## open-framework silicon (Si24), uniaxial strain ε = +1.6% along [001]
GLLB-SC results
hole mass (harmonic mean over directions): 0.314 m_e
experimental value: unstrained Si (Fd-3m): hole mass 0.55 m_e (density-of-states)

## BaCu$_2$GeS$_3$Se in P1
r2SCAN+D3(BJ) results
hole mass (harmonic mean over directions): 0.783 m_e

## Cu2ZrSe3 in C2/m
r2SCAN+D3(BJ) results
hole mass (harmonic mean over directions): 0.477 m_e

## KRbReBr$_6$ in F$\bar{4}$3m
r2SCAN+SOC results
remark: not the ground state
hole mass (harmonic mean over directions): 1.883 m_e
largest spin moment on one atom: 2.425 μB
largest orbital moment on one atom, in size: 0.017 μB

## In3Al4SbAs6 in Cm
DFT (PBEsol) results
hole mass (harmonic mean over directions): 0.294 m_e
shear modulus (Hill average): 31.72 GPa
Young's modulus (Hill average): 81.19 GPa
highest zone-centre vibration of the computed cell: 351.1 cm⁻¹
Poisson's ratio (Hill average): 0.280
Vickers hardness (empirical estimate): 4.789 GPa

## K2FeSe2O6 in R-3m
r2SCAN meta-GGA results
remark: doubtful
hole mass (harmonic mean over directions): 7.447 m_e

## Lu$_5$TlWO$_{12}$ in P1
r2SCAN+D3(BJ) results
remark: doubtful
hole mass (harmonic mean over directions): 1.688 m_e

## CsCdP in P6$_3$/mmc
DFT (PBEsol) results
hole mass (harmonic mean over directions): 0.082 m_e
shear modulus (Hill average): 19.93 GPa
Young's modulus (Hill average): 49.48 GPa
elastic constant C11: 83.04 GPa
elastic constant C12: 30.79 GPa

## O3-nickel dioxide, two-dimensional structure, 4-layer slab
rVV10 results
remark: doubtful: two programs disagree under rVV10
hole mass (harmonic mean over directions): 3.006 m_e

## CsKNaP in P$\bar{3}$m1
r2SCAN meta-GGA results
remark: doubtful
hole mass (harmonic mean over directions): 1.271 m_e

## Sr4SbBr5 in C2/m
r2SCAN meta-GGA results
hole mass (harmonic mean over directions): 0.635 m_e

## LiHfPtAl in F$\bar{4}$3m
TASK results
hole mass (harmonic mean over directions): 0.679 m_e

## CaPb$_2$S$_3$ in P$\bar{3}$m1
DFT-LDA results
hole mass (harmonic mean over directions): 0.217 m_e
shear modulus (Hill average): 35.99 GPa
Young's modulus (Hill average): 91.37 GPa
elastic constant C11: 109.2 GPa
elastic constant C12: 35.35 GPa
elastic constant C13: 51.45 GPa

## HfGeSi$_2$O$_8$ in Immm
WC results
hole mass (harmonic mean over directions): 1.494 m_e

## ordered In$_{0.625}$Ga$_{0.375}$Se$_{0.875}$S$_{0.125}$ in P3m1
rev-vdW-DF2 results
hole mass (harmonic mean over directions): 0.250 m_e

## ordered Ga$_{0.25}$Al$_{0.75}$As$_{0.75}$Sb$_{0.25}$ in Amm2
r2SCAN meta-GGA results
hole mass (harmonic mean over directions): 0.222 m_e